With r2SCAN, we obtain for Zr2InN (P63/mmc) a volume of the unit cell (8 atoms) of 139.8 Å³. Calculations on Pb2In4RhLa2 (I4/mmm) with PBEsol yield a unit cell volume (18 atoms) of 470.8 Å³. With r2SCAN, we obtain for Ti3U2Si4 (P2_1/c) a volume of the conventional unit cell (Z = 2) of 318.1 Å³. Calculations on SnCdW6Se6 (P-6) with GFN1-xTB (tight binding) yield a unit-cell volume (Z = 1) of 265.7 Å³ and a volume per atom of 18.98 Å³. Calculations on Cu2KSb (C2/m) with vdW-DF3-opt2 yield a unit cell volume of 424.2 Å³, a number of atoms in the cell of 16 and a volume per atom of 26.51 Å³. With r2SCAN, we obtain for Ta2CaLi2O7 (Cmcm) a cell volume of 550.6 Å³ and a number of atoms in the cell of 48. With r2SCAN, we obtain for B2 IrLu a cell volume V (2 atoms) of 37.50 Å³ and a volume per atom of 18.75 Å³. With r2SCAN, we obtain for Pd5BaSi2 (Immm) a cell volume V of 288.8 Å³, a number of atoms in the cell of 16 and a volume per atom of 18.05 Å³. Calculations on ZnNb5 (P-62m) with PBEsol yield a unit cell volume (Z = 1) of 103.8 Å³ and a volume per atom of 17.29 Å³. With r2SCAN, we obtain for SrGeSe2 (P21/c) a cell volume V (Z = 4) of 456.5 Å³. Calculations on La3O7P (C2/m) with r2SCAN yield a unit cell volume of 2120 Å³ and a number of atoms in the cell of 132. Calculations on Cs2PbSnCl6 (P4/m) with PBEsol yield a volume of the unit cell (10 atoms) of 336.0 Å³ and a volume per atom of 33.60 Å³. Calculations on ZnPd3Lu2Si4 (P-4m2) with HSE06 yield a unit cell volume of 166.3 Å³ and a number of atoms in the cell of 10. With r²SCAN+rVV10, we obtain for As2S3 (C2) a volume of the conventional unit cell of 478.4 Å³ and a number of atoms in the cell of 20. Calculations on Pb2AlYMg (P3m1) with N12 yield a conventional cell volume (Z = 1) of 132.9 Å³ and a volume per atom of 26.57 Å³. Calculations on NbPdGe (I4/mmm) with r²SCAN+rVV10 yield a unit cell volume of 190.4 Å³ and a number of formula units Z of 4. With LDA, we obtain for GaAl2N2As (Imm2) a cell volume V (Z = 2) of 161.1 Å³. With PBEsol, we obtain for Ru2BaP2 (I4/mmm) a volume of the unit cell (10 atoms) of 192.9 Å³ and a volume per atom of 19.29 Å³. With r2SCAN, we obtain for KBe2C2O6F (R3) a unit-cell volume (hexagonal axes) of 405.4 Å³, a number of formula units Z of 3 and a volume per atom of 11.26 Å³. Calculations on WMoS4 (P-6m2) with LDA yield a volume of the unit cell of 102.0 Å³ and a number of formula units Z of 1. With PET-OMat-S (machine-learned potential), we obtain for Mn6SiSnC2 (P4/mmm) a unit cell volume of 111.3 Å³ and a number of formula units Z of 1. With r²SCAN+rVV10, we obtain for C20H34N2NiO4P2S4 (P-1) a volume of the conventional unit cell (67 atoms) of 668.7 Å³. Calculations on ZrTa2C2 (Immm) with SG4 yield a unit cell volume of 136.8 Å³, a number of atoms in the cell of 10 and a volume per atom of 13.68 Å³. With PET-OMat-S (machine-learned potential), we obtain for Y6CSe3S2 (C2/m) a unit cell volume (Z = 2) of 526.0 Å³ and a volume per atom of 21.92 Å³. With LDA, we obtain for AgLiSe (F-43m) a volume of the conventional unit cell of 220.7 Å³ and a number of formula units Z of 4. With r²SCAN+rVV10, we obtain for Li2SrCdAs2 (P3m1) a unit cell volume of 126.2 Å³ and a number of atoms in the cell of 6. With PBEsol, we obtain for Hg4ZnSeTe4 (R3m) a cell volume (hexagonal axes) of 963.7 Å³ and a number of formula units Z of 3. Calculations on Mg4Ag3Zn2 (C2/m) with r2SCAN yield a unit cell volume (Z = 2) of 317.0 Å³. Calculations on Zr7Ni6S14 (P3) with r2SCAN yield a unit cell volume of 475.2 Å³ and a number of formula units Z of 1. With HSE06, we obtain for Be4ZnS5 (R3m) a volume of the conventional unit cell (hexagonal axes, 30 atoms) of 461.7 Å³. With AM05, we obtain for AgNi (R-3m) a cell volume (hexagonal axes, Z = 6) of 163.2 Å³. With r2SCAN, we obtain for Ru2YO5 (Pnma) a volume of the unit cell (Z = 4) of 354.6 Å³ and a volume per atom of 11.08 Å³.